Computed values

We ran Boltzmann equation in r2SCAN+D4 on α-MoO3 [Pnma] and found that its relative coherence contribution to the lattice thermal conductivity at 300 K (BTE, r2SCAN) is 3.85 %, its orientation-averaged phonon thermal conductivity at 300 K from r²SCAN Boltzmann transport calculations is 7.57 W/mK, its r2SCAN+vdW average phonon linewidth-to-frequency ratio at 300 K is 2.1 %, its lowest directional κ_L at 300 K (r2SCAN+vdW) is 2.11 W/mK and its max-to-min anisotropy ratio of the phonon thermal conductivity at 300 K from r²SCAN BTE calculations is 5.36.

When SrLa₂Te₄ [I4̄2d, no. 122] is calculated with Boltzmann equation in r2SCAN, the relative coherence contribution to the lattice thermal conductivity at 300 K (BTE, r2SCAN) is 17.34 %, the maximum-to-minimum directional phonon thermal conductivity ratio at 300 K from the r²SCAN functional is 1.03, the lattice thermal conductivity along the least conductive direction at 300 K (r2SCAN) is 1.02 W/mK, the mean phonon Γ/ω (r2SCAN, 300 K) is 1.9 % and the orientation-averaged phonon thermal conductivity at 300 K from r²SCAN Boltzmann transport calculations is 1.03 W/mK.

We ran Boltzmann equation in r2SCAN on CuHg₂AlS₄ [I4̄, no. 82] and found that its relative coherence contribution to the lattice thermal conductivity at 300 K (BTE, r2SCAN) is 13.32 %, its max-to-min anisotropy ratio of the phonon thermal conductivity at 300 K from r²SCAN BTE calculations is 1.04, its r2SCAN BTE phonon thermal conductivity κ_ph in the direction of poorest heat conduction at 300 K is 0.87 W/mK, its average frequency-normalised phonon linewidth at 300 K (Boltzmann transport, r2SCAN) is 4.64 % and its κ_l,avg at T = 300 K (r²SCAN) is 0.882 W/mK.

We ran Boltzmann equation in r2SCAN on zircon-type DyAsO₄ and found that its relative coherence contribution to the lattice thermal conductivity at 300 K (BTE, r2SCAN) is 3.00 %, its max-to-min anisotropy ratio of the phonon thermal conductivity at 300 K from r²SCAN BTE calculations is 1.28, its r2SCAN BTE phonon thermal conductivity κ_ph in the direction of poorest heat conduction at 300 K is 10.14 W/mK, its average frequency-normalised phonon linewidth at 300 K (Boltzmann transport, r2SCAN) is 1.30 % and its κ_l,avg at T = 300 K (r²SCAN) is 11.08 W/mK.